| Crystal | Space group | Theory | Result |
|---|---|---|---|
| SnHfSr₂Ba₂S₈ | Pm, monoclinic | GGA-PBEsol | unit-cell volume 387.0 Å³; number of atoms in the cell 14 |
| ZrHfCSb | P6̄m2, hexagonal | HSE | unit cell volume 140.1 Å³; number of formula units Z 2 |
| C15 Cr₂Ta | - | optB88-vdW | conventional cell volume (Z = 8) 330.5 Å³ |
| Fe₂CaSiP | I4mm, tetragonal | r2SCAN-L | unit cell volume 145.9 Å³; number of atoms in the cell 10 |